Calculated properties

crystal	space group	system	theory	remark	result
single-layer ZrSe2 contacted by W(110)	-	-	r²SCAN+rVV10 with HSE06 band edges	the sheet didn't stay whole; this method failed a lab check: a barrier's change between two contacts, against spectra	electron Schottky barrier 0.469 eV; hole Schottky barrier 0.573 eV
Ta5EuK2O15	Pbam, #55	-	r2SCAN	-	c-axis hole effective mass 2.4 mₑ; a-axis hole mass mh,a 4.7 mₑ; hole effective mass along b 43 mₑ
C14H9BrN2	P21	-	r²SCAN+rVV10	-	occupation n_2p per C atom 2.8; DOS-weighted average of E − E_VBM over occupied C 2p states -4.81 eV; occupation n_1s per H atom 0.7; DOS-weighted average of E − E_VBM over occupied H 1s states -5.72 eV; occupation n_2p per N atom 3.5; DOS-weighted average of E − E_VBM over occupied N 2p states -3.68 eV
PaCa2Cs3O6	C2/m, #12	-	r2SCAN	-	hole effective mass along b 2.7 mₑ; effective mass of holes at 8° to the ab-plane normal 3.1 mₑ; valence-band hole effective mass at an angle of 8° to a 8.0 mₑ
PdNi11Hf2Ca2	I4/mmm, #139	-	SevenNet-0 (machine-learned potential)	without LO-TO splitting	ω_max(Γ) 290 1/cm
Sr2Ga3Ge4	Cmce	-	r2SCAN	-	formation energy from the elements -0.32 eV per atom
Sr2AgGa	Amm2	-	r2SCAN	-	elastic stiffness constant C11 55.3 GPa; elastic stiffness constant C12 25.9 GPa; elastic stiffness constant C13 21.5 GPa; elastic stiffness constant C22 33.7 GPa; elastic stiffness constant C23 25.0 GPa; elastic stiffness constant C33 41.1 GPa
Al2Ir2Fe2MnTi	I-4, #82	-	rMS-RPBEl	-	calculated band gap 0.00 eV
pyrochlore Ni2Hg2SF6	-	-	r²SCAN+U	-	Néel transition temperature 2.8 K; MFA critical temperature Tc 29 K; Weiss temperature θW -86 K; magnon bandwidth 14 meV
Ni3TeO6 (trinickel tellurate)	P21/c, #14	-	r²SCAN+U shifted to the HSE06 gap	-	refractive index n (λ → ∞) 2.06; ε_inf 4.26; refractive index at a wavelength of 589 nm 2.12; optical birefringence (λ → ∞) 0.028; optical birefringence at 589 nm 0.030; Abbe number Vd 28
Ni5CoFe	Imm2, #44	-	EAM (force field)	-	V/N 11.0 Å³/atom
WYBaRbO6	F-43m, #216	-	r2SCAN	-	V/N 14.7 Å³/atom
CaFeTeO6	P312	-	r²SCAN+U	Force constants that were fitted to randomly displaced supercells do give a clearly imaginary mode, which these waves may have missed	rms vibrational amplitude of calcium in the c direction at 298 K 0.079 Å; root mean square atomic displacement (Ca, ⊥ c, 298 K) 0.092 Å; rms vibrational amplitude of iron in the c direction at 298 K 0.085 Å; root mean square atomic displacement (Fe, ⊥ c, 298 K) 0.066 Å; rms vibrational amplitude of tellurium in the c direction at 298 K 0.078 Å; root mean square atomic displacement (Te, ⊥ c, 298 K) 0.062 Å
Ba2Co2Ge2C	P-1	-	r2SCAN	-	elastic stiffness constant C44 27.8 GPa; elastic stiffness constant C55 20.6 GPa; elastic stiffness constant C66 28.5 GPa; elastic stiffness constant C14 -4.4 GPa; elastic stiffness constant C15 -3.9 GPa; elastic stiffness constant C16 -13.3 GPa
Sr2Cu2O5	Pbam	(100) surface, ending in half a plane of O over SrO	r2SCAN	-	surface energy per unit area 1.18 J/m^2
Cu2CdSiS4	Pmn21	at 7.5 GPa	r2SCAN	-	lowest q = 0 optical phonon frequency ν_opt (minus sign if imaginary) 41.77 1/cm; ⟨ε∞⟩ 6.835; orientationally averaged refractive index in the long-wavelength limit 2.614
Ga5CuMo2	P-4m2, #115	-	r2SCAN	-	Mo 4d partial density of states at the Fermi level per eV per Mo atom 0.41; Cu 3d partial density of states at the Fermi level per eV per Cu atom 0.039; Ga 4s partial density of states at the Fermi level per eV per Ga atom 0.001; Ga 4p partial density of states at the Fermi level per eV per Ga atom 0.016
AlCuPt	F-43m, #216	-	vdW-DF-cx	-	average DOS within approximately ±0.2 eV of the Fermi level 0.355 states/eV per atom; Fermi-surface average of vF 8.677 10⁵ m/s
TiLaN2	Pmmn, #59	-	r2SCAN	-	free-carrier plasma frequency 3.60 eV; RMS Fermi velocity 4.21 ×10⁵ m/s; ρ0λ product 17.3 ×10⁻¹⁶ Ω m²; smallest intraband plasma frequency 3.07 eV; maximum Drude plasma frequency 3.90 eV; resistivity scaling figure of merit ρλ for the best axis 15.2 ×10⁻¹⁶ Ω m²
scheelite-type potassium tetraoxorhenate(VII)	-	-	r2SCAN	-	n-type DOS effective mass 3.3 mₑ; electron effective density of states (Nc) at 300 K 1.5e+20 per cm³; gap to the next-higher conduction band 0.07 eV; hole effective mass mh* 7.9 mₑ; DOS effective mass m*_DOS (holes) 15 mₑ; 300 K effective density of valence-band states NV 1.4e+21 per cm³
P63/mmc MoS2(0001) on C2/c Nb2O5(100)	-	-	r²SCAN+rVV10	-	W_sep 0.394 J/m^2; shortest film–substrate distance 2.98 Å; interface dipole potential -0.300 eV
Ga3ZnY4 (100)	Imm2, #44	t_film = 7.9 Å	PBEsol	-	surface energy per unit area 1.28 J/m^2
In2Se2S	I41md, #109	Mg(In) center	r²SCAN+rVV10 with HSE06 band edges	further charges may be stable	emission bandwidth at 300 K for electron capture by a center of charge 0 0.50 eV
FeRuCo4Ga8	P4/mmm	-	PBEsol+DMFT	-	largest paramagnetic-state d-shell local moment at long times 0.433 μB; maximum equal-time d-shell moment 1.771 μB; mass enhancement factor 1.490
FeCu2Al3	Cmmm	-	r2SCAN	-	electric field gradient Vzz at Fe 1.75 ×10²¹ V/m²; Fe-site field-gradient asymmetry parameter 0.18
NpP	Fm-3m	-	r2SCAN	-	ε2^inter(3 eV) 9.2; ε2^inter(5 eV) 8.9
PbSe2 (lead diselenide)	Pa-3, #205	-1.2% equibiaxial strain in (111)	SevenNet-0 (machine-learned potential)	-	lowest q = 0 optical phonon frequency ν_opt (minus sign if imaginary) 11.08 1/cm
BaS3 (barium trisulfide)	P-421m, #113	-	r²SCAN+rVV10	-	basal-plane hole effective mass 1.6 mₑ; c-axis hole effective mass 1.4 mₑ
Ti3NbC2	Pm, #6	-	PET-OMat-S (machine-learned potential)	-	lowest q = 0 optical phonon frequency ν_opt (minus sign if imaginary) 181.2 1/cm
CuY4PSe2	P2/m, #10	-	r2SCAN	-	average partial charge on yttrium by Bader partitioning 1.72 e; average partial charge on copper by Bader partitioning -1.79 e; average partial charge on phosphorus by Bader partitioning -2.05 e; average partial charge on selenium by Bader partitioning -1.53 e
Al4InN3As2	R3m, #160	at the lattice parameters of InGa4N3As2	HSE12	-	calculated band gap 0.00 eV
Cr2P4O13 (chromium(III) tetraphosphate)	P21/c, #14	-	HSE06	-	calculated band gap 4.71 eV